Simulation summary

niobium oxytriiodide [C2, no. 5], at T = 600 K; r²SCAN+rVV10; median heat-carrier MFP: 3.8 nm; median group velocity of heat-carrying phonons: 3.2 km/s; median lifetime of heat-carrying phonons: 1.2 ps
CsTbCdSe3 [Cmcm], at 600 K; r²SCAN+rVV10; median heat-carrier MFP: 5.4 nm; median group velocity of heat-carrying phonons: 1.5 km/s; median lifetime of heat-carrying phonons: 4.1 ps
SrMoN3 [P1], at 300 K; DFT (r2SCAN); median heat-carrier MFP: 30 nm; median group velocity of heat-carrying phonons: 3.0 km/s; median lifetime of heat-carrying phonons: 9.2 ps
double perovskite Ba₂MgTeO₆, at T = 600 K; DFT (r2SCAN); median heat-carrier MFP: 23 nm; median group velocity of heat-carrying phonons: 3.2 km/s; median lifetime of heat-carrying phonons: 6.4 ps
quartz-type germanium dioxide, at T = 600 K; DFT (r2SCAN); median heat-carrier MFP: 14 nm; median group velocity of heat-carrying phonons: 2.6 km/s; median lifetime of heat-carrying phonons: 4.7 ps
lutetium zirconium oxide Lu₄Zr₃O₁₂ [P1, no. 1], at T = 600 K; DFT (r2SCAN); median heat-carrier MFP: 17 nm; median group velocity of heat-carrying phonons: 3.2 km/s; median lifetime of heat-carrying phonons: 4.3 ps
orthorhombic ruthenium ditelluride, at T = 600 K; DFT (r2SCAN); median heat-carrier MFP: 34 nm; median group velocity of heat-carrying phonons: 2.4 km/s; median lifetime of heat-carrying phonons: 14 ps
rocksalt titanium carbide [Fm3̄m, no. 225], at T = 600 K; DFT (r2SCAN); median heat-carrier MFP: 23 nm; median group velocity of heat-carrying phonons: 5.0 km/s; median lifetime of heat-carrying phonons: 4.4 ps